First-principles data

With r²SCAN, we obtain for orthorhombic CoNi₆Pt₅ in Immm a density of electronic states at εF of 1.18 per eV per atom. With r²SCAN, we obtain for orthorhombic BaIn₂Te₂Se₂ in Cccm an enthalpy of formation of -1.11 eV atom⁻¹. With r²SCAN, we obtain for orthorhombic Tb₃OsO₇ in Cmcm (remark: 4f levels left out; 4f moments left out) a rate of change of the band gap with pressure of -12.9 meV/GPa, a calculated dE_g/d ln V of 1.97 eV, a calculated hydrostatic deformation potential of the lowest direct gap (dE/d ln V) of 1.78 eV, a normalized volume derivative of the magnetic moment, (V/M)(dM/dV) of -0.12 and a bulk modulus under hydrostatic loading of 153 GPa. With r2SCAN + spin-orbit coupling, we obtain for electrons in orthorhombic Ga(NH₃)F₃ in Aem2 a (S²σ/τ)_max at T = 300 K of 3.1 ×10¹⁰ W/(m K² s), a (S²σ/τ)_max at T = 600 K of 8.5 ×10¹⁰ W/(m K² s) and a (S²σ/τ)_max at T = 900 K of 15 ×10¹⁰ W/(m K² s). Calculations on tetragonal YTi₂TaO₈ in I4̄m2 with GGA-PBEsol yield a calculated energy gap of 2.79 eV. With r2SCAN+U, we obtain for trigonal ZnNiPdF₆(101̄0) surface in P3̄1c (terminated by half a layer of Pd₂F₄ over ZnNiF₄) a height of occupied surface states above the valence-band maximum (VBM) of 0.48 eV and a scalar surface stress ½ Tr f (positive if tensile) of -0.6 N/m. With r²SCAN, we obtain for orthorhombic Ba₅Ca in Cmmm a saturation magnetic polarisation Js of 0.025 T and a spin polarisation at the Fermi level of -22 %. Calculations on orthorhombic distrontium cerate(100) surface in Pbam (terminated by O over O and Sr, from the bulk band edges) with HSE yield a surface ionization potential (IP) of 6.14 eV. Calculations on cubic CsYbBr₃ in Pm3̄m with r2SCAN+rVV10 yield a nearest-neighbour bond length d(Yb–Br) of 2.83 Å and a nearest-neighbour bond length d(Cs–Br) of 4.00 Å. With r²SCAN, we obtain for orthorhombic Rh₅SnB₂ in Immm a nearest-neighbour bond length d(Rh–B) of 2.15 Å and a nearest-neighbour bond length d(Rh–Sn) of 2.76 Å. Calculations on substitutional sodium on the calcium site (NaCa) in scheelite-type calcium selenate (chemical potential limit: equilibrium with host decomposition phases) with r2SCAN with HSE06 band edges yield an E_f(q = +1, EF = E_VBM) of 1.24 eV, an E_f(q = 0, EF = E_VBM) of 1.85 eV and an E_f(q = -1, EF = E_VBM) of 3.26 eV. With r²SCAN, we obtain for triclinic Y₃AuS₆ in P1̄ an elastic constant C11 of 96.9 GPa, an elastic constant C12 of 53.1 GPa, an elastic constant C13 of 55.3 GPa, an elastic constant C22 of 155 GPa, an elastic constant C23 of 47.4 GPa and an elastic constant C33 of 112 GPa. With r²SCAN, we obtain for 4H-barium ruthenate in P6₃/mmc a weighted surface energy of the Wulff shape of 1.07 J/m2, a proportion of the equilibrium particle surface occupied by the dominant facet type of 36 %, a particle flatness (Wulff model) of 1, an elongation of the Wulff polyhedron of 1.23, a degree of sphericity of the equilibrium crystal habit of 0.96 and a formation energy at a particle size of 5 nm of -1.933 eV atom⁻¹. With r2SCAN+rVV10, we obtain for C3H5N7O2 in Cc an average Bader charge of C of 1.11 e, an average Bader charge of H of 0.45 e, an average Bader charge of O of -0.71 e and an average Bader charge of N of -0.60 e. With r²SCAN, we obtain for monoclinic Ba₈Ge₂Si in C2/m a nearest-neighbour bond length d(Ba–Ge) of 3.33 Å and a nearest-neighbour bond length d(Ba–Si) of 3.40 Å. With r²SCAN, we obtain for rhombohedral TlIrF₆ in R3̄ a nearest-neighbour bond length d(Ir–F) of 1.89 Å and a nearest-neighbour bond length d(Tl–F) of 2.94 Å. Calculations on substitutional hydrogen on the oxygen site (HO) in non-crystalline O-Sc (40 at.% Sc, balance O) (avg. over sites) with r²SCAN (remark: the same calculation in HSE06 failed its lab check; a learned potential made the glass) yield a (1+/0) level relative to the valence band maximum of 3.94 eV, a (0/1−) level relative to the valence band maximum of 4.01 eV and a (1+/1−) level relative to the valence band maximum of 3.98 eV. Calculations on tetragonal AuAsO₄ in I4̄ with r²SCAN yield a powder SHG coefficient of 17.5 pm/V, a d_max for E(2ω) ∥ E(ω) of 23.9 pm/V and a Miller's delta of 0.367 pm/V. Calculations on CoC6O2N6H8 in C2/m with r2SCAN+rVV10 yield a pressure coefficient of the highest-frequency mode of -50.4 cm-1/GPa, a −d ln ω_max/d ln V of -0.33, a minimum mode Grüneisen parameter for frequencies at or above 50 cm-1 of -2.7 and a K of 22 GPa. With r²SCAN, we obtain for tetragonal LaMgGa₃ in I4̄m2 a principal component of the electric field gradient at the lanthanum site of 7.68 ×10²¹ V/m², a La quadrupolar asymmetry parameter ηQ of 0.00, a La NQCC (absolute value) of 38.2 MHz, a highest nuclear quadrupole resonance frequency of lanthanum of 8.20 MHz, a principal component of the electric field gradient at the magnesium site of -1.41 ×10²¹ V/m² and a Mg quadrupolar asymmetry parameter ηQ of 0.00. With r2SCAN+rVV10, we obtain for C6H10N8O12Sr in C2/c an elastic constant C44 of 3.9 GPa, an elastic constant C55 of 15.4 GPa, an elastic constant C66 of 12.0 GPa, an elastic constant C15 of 3.9 GPa, an elastic constant C25 of 1.0 GPa and an elastic constant C35 of -1.9 GPa. With PET-OMat-S (machine-learned potential), we obtain for tetragonal Co₂CuAl in I4/mmm a lowest zone-center optical phonon frequency (negative if imaginary) of 164.6 1/cm. With r2SCAN+rVV10, we obtain for rhombohedral Bi₂Sn₃Se₆ in R3̄m a Bi 6s orbital occupancy per atom of 2.0, a Bi 6s-band center vs. VBM (occupied states) of -10.95 eV, a Bi 6p orbital occupancy per atom of 2.4, a Sn 5s orbital occupancy per atom of 1.9, a Sn 5s-band center vs. VBM (occupied states) of -6.00 eV and a Sn 5p orbital occupancy per atom of 1.7. Calculations on LaCu2As2O4Te2 in C2/m with r²SCAN yield an average Bader charge of La of 2.26 e, an average Bader charge of Cu of 0.25 e, an average Bader charge of As of 1.51 e, an average Bader charge of O of -1.27 e and an average Bader charge of Te of -0.34 e. With r2SCAN+rVV10, we obtain for Cs2RbBi2Cl9 in P321 a Rb NQCC (absolute value) of 1.59 MHz, a highest nuclear quadrupole resonance frequency of rubidium of 0.796 MHz, a principal component of the electric field gradient at the bismuth site of -4.27 ×10²¹ V/m², a Bi quadrupolar asymmetry parameter ηQ of 0.00, a Bi NQCC (absolute value) of 43.5 MHz and a highest nuclear quadrupole resonance frequency of bismuth of 7.26 MHz. With DFT-LDA, we obtain for hexagonal CaGaAsO in P6₃mc (under +2.25% shear between [0001] and [11̄00]) a CBM effective mass of 0.12 m0. Calculations on orthorhombic Sc₅In in Cmmm with r²SCAN yield a magnetization M of 0.00 Bohr magnetons per atom. With HSE, we obtain for tetragonal Li₁₄MgSi₄ in I4̄2d a calculated energy gap of 0.39 eV. With r2SCAN with HSE06 band edges, we obtain for substitutional molybdenum on the vanadium site (Mo_{V}) in orthorhombic LaV₂O₆(IO₃) in Pbcm (4d position, fractional coordinates 0.18, 0.77, 0.25) (remark: further charges may be stable) a number of unpaired electrons in the +1 charge state of 0.00 and a number of unpaired electrons in the 0 charge state of 1. With r²SCAN, we obtain for tetragonal FePt₃ in I4/mmm a real dielectric function ε1(633 nm) of -8.6 and an imaginary part of the dielectric constant at a wavelength of 633 nm of 37. Calculations on CsTlGa2I8 in P-3 with r2SCAN+rVV10 yield an average Bader volume of Cs of 44.7 Å^3, an average Bader volume of Tl of 33.7 Å^3, an average Bader volume of Ga of 15.3 Å^3 and an average Bader volume of I of 51.9 Å^3. Calculations on TiO₂ (110) (P4₂/mnm)/CuRhO₂ (101̄4), fit 2 with r2SCAN+rVV10 yield a shortest interatomic distance across the interface of 1.83 Å.